Calculated properties

formula  symmetry  functional  DOS at the Fermi level [per eV per atom]
Sc5VN6  C2/m, #12  DFT-r2SCAN  0.19
ZrNiPtIn  F-43m, #216  DFT-r2SCAN  0.67
Ba3Sr4Ag2  C2/m  DFT-r2SCAN  0.69
Sc5Sb4Te  I4/m, #87  r2SCAN+rVV10  0.26
Sc5Pt2As  I4/mcm, #140  DFT-r2SCAN  0.66
Ca2Ir3Al9  C2/c  DFT-r2SCAN  0.34
Cu3Te4  C2/m, #12  DFT-r2SCAN  0.52
Co6Si2B  P-62m, #189  DFT-r2SCAN  0.49
Mg12PdCu6  Im-3, #204  DFT-r2SCAN  0.26
NiRh2Cu  P4mm, #99  DFT-r2SCAN  1.05
Ca3Mg4Cu2  C2/m  DFT-r2SCAN  0.61
Sr2Ga5Sn  Cmcm, #63  DFT-r2SCAN  0.30
ordered ZrZnGa0.5Al0.5  P-6m2, #187  DFT-r2SCAN  0.35
BaYNiO4  I4mm, #107  r2SCAN+U  0.15
Sc3Co7Ga2  R-3m, #166  DFT-r2SCAN  0.71
Sr2NiZn2As3  P6_3/mmc, #194  DFT-r2SCAN  0.31